| compound | space group | method | unit-cell volume (Z = 1) [Å³] |
|---|---|---|---|
| tetragonal NdYIn2Al4 | P4/mmm | r²SCAN | 171.2 |